| formula | method | free path beyond which half of the heat is carried at 300 K by the Boltzmann equation in r2SCAN+U [nm] | share of the heat-carrying phonons' scattering that is by four-phonon collisions at 300 K by the Boltzmann equation in r2SCAN+U [%] |
|---|---|---|---|
| double perovskite CoCa2TeO6 | r2SCAN+U | 24.8 | 8.9 |